Q: What does r2SCAN+U give for NaCa3CeV3O13 (space group P-1)?
A: The unit-cell volume (42 atoms) is 562.8 Å³.

Task: estimate the r2SCAN+U result for thallium iron molybdenum oxide (TlFeMo2O8) (space group P-3m1, trigonal).
Answer: unit-cell volume (12 atoms) 207.2 Å³

Task: estimate the PBEsol result for nickel cadmium tin sulfide (Ni3CdSnS2) (space group R-3m, rhombohedral).
Answer: conventional cell volume (hexagonal axes, Z = 3) 325.7 Å³

Q: What does PET-OMAD-S (machine-learned potential) give for Al2Ga3AsSb4 (space group Cm, monoclinic)?
A: The unit cell volume (20 atoms) is 550.0 Å³.

Q: What does r2SCAN+rVV10 give for ZrCrSe3F (space group C2/m, monoclinic)?
A: The unit cell volume (144 atoms) is 3033 Å³ and the volume per atom is 21.06 Å³.

Task: estimate the rev-vdW-DF2 result for Ge2Au2Te5 (space group P-3m1, trigonal).
Answer: conventional cell volume 231.5 Å³ and number of atoms in the cell 9

Task: estimate the LDA result for Ti2SiPb (space group P-6m2, hexagonal).
Answer: unit cell volume (Z = 1) 74.99 Å³

Q: What does r²SCAN give for sodium gadolinium copper fluoride (NaGdCu2F8) (space group I422, tetragonal)?
A: The cell volume (24 atoms) is 300.5 Å³ and the volume per atom is 12.52 Å³.

Q: What does r2SCAN+U give for manganese niobium oxide (Mn3Nb6O11) (space group P-3m1, trigonal)?
A: The cell volume V (20 atoms) is 245.2 Å³.

Task: estimate the r²SCAN result for Sc2NF (space group R-3m, rhombohedral).
Answer: unit-cell volume (hexagonal axes, Z = 3) 147.8 Å³

Q: What does HSE03 give for TiNb2Si6 (space group C222)?
A: The unit-cell volume is 257.1 Å³ and the number of formula units Z is 2.

Task: estimate the HSE06+D3 result for BiB3S6 (space group R3).
Answer: cell volume V (hexagonal axes, Z = 3) 630.3 Å³

Q: What does LDA give for AsGaAl2N4 (space group P-42m, tetragonal)?
A: The unit-cell volume is 92.70 Å³ and the number of formula units Z is 1.

Q: What does r²SCAN give for Ti2Ni3Al (space group P4/mmm)?
A: The unit cell volume is 77.12 Å³ and the number of formula units Z is 1.

Q: What does PET-MAD-S 1.6 (machine-learned potential) give for HfZr3S8 (space group I-42m)?
A: The volume of the unit cell (24 atoms) is 505.8 Å³.

Task: estimate the r²SCAN result for B19 CdAu (space group Pmma, orthorhombic).
Answer: volume of the conventional unit cell (4 atoms) 75.24 Å³

Task: estimate the r2SCAN+rVV10 result for lead zirconium titanium oxide (Pb2ZrTiO6) (space group P4mm, tetragonal).
Answer: unit cell volume 135.7 Å³ and number of atoms in the cell 10

Q: What does PET-OMAD-S (machine-learned potential) give for Ga3In3NP4As (space group P1, triclinic)?
A: The conventional cell volume is 254.6 Å³, the number of atoms in the cell is 12 and the volume per atom is 21.22 Å³.

Q: What does r²SCAN give for epsilon-Cu3Sb?
A: The cell volume V is 116.6 Å³ and the number of formula units Z is 2.

Q: What does PBE+D3(BJ) give for CuP2SbSe6 (space group P-31c, trigonal)?
A: The conventional cell volume (Z = 2) is 467.0 Å³ and the volume per atom is 23.35 Å³.

Task: estimate the r²SCAN result for SnGaCuRhLa (space group P4/nmm, tetragonal).
Answer: unit cell volume 203.7 Å³ and number of atoms in the cell 10

Task: estimate the LDA result for vanadium oxide (VO2) (space group Fm-3m, cubic).
Answer: unit-cell volume (12 atoms) 100.8 Å³

Task: estimate the r2SCAN+rVV10 result for YbOCl (space group P213, cubic).
Answer: volume of the unit cell 204.7 Å³ and number of formula units Z 4

Task: estimate the CHGNet 0.3.0 (machine-learned potential) result for Ti (space group P6/mmm).
Answer: unit cell volume 52.14 Å³ and number of atoms in the cell 3

Task: estimate the HSE06+D3 result for C3Br5AuClN (space group P21/m, monoclinic) (remark: doubtful: the cell's symmetry or starting geometry may have kept it from a lower structure).
Answer: volume of the unit cell (22 atoms) 586.2 Å³

Q: What does PBE+D3(BJ) give for InGaSe2 (space group Cm)?
A: The cell volume V is 644.6 Å³, the number of formula units Z is 6 and the volume per atom is 26.86 Å³.

Task: estimate the PBEsol result for TaScN2O (space group Ima2, orthorhombic).
Answer: unit cell volume (20 atoms) 229.1 Å³ and volume per atom 11.45 Å³

Q: What does WC give for ordered Zr0.5Ti0.5Si (space group Pmmm, orthorhombic)?
A: The unit cell volume (4 atoms) is 64.14 Å³.

Task: estimate the r²SCAN result for the Lu-Mo-Fe compound Lu2MoFe3 (space group R-3m, rhombohedral).
Answer: unit-cell volume (hexagonal axes) 297.0 Å³ and number of formula units Z 3

Q: What does r²SCAN give for corderoite (Hg3S2Cl2) (space group I213)?
A: The unit-cell volume is 741.4 Å³, the number of atoms in the cell is 28 and the volume per atom is 26.48 Å³.

Q: What does r2SCAN+rVV10 give for Na3PmBi2Te6 (space group C2/m)?
A: The cell volume V (Z = 2) is 777.6 Å³.

Task: estimate the r²SCAN result for the Sr-Cu-Ag compound SrCuAg (space group P-6m2, hexagonal).
Answer: volume of the conventional unit cell (3 atoms) 73.17 Å³